{"compound": "Ir2ZnB", "space_group": "Cmcm, #63", "method": "r2SCAN meta-GGA", "reflectivity (450 nm) [%]": 46, "reflectivity (550 nm) [%]": 49, "reflectivity (633 nm) [%]": 44, "reflectivity (650 nm) [%]": 44}